Calculated properties

r²SCAN gives LaYSn2 [P4/mmm] a volume of the conventional unit cell of 115.2 Å³ and a number of formula units Z of 1.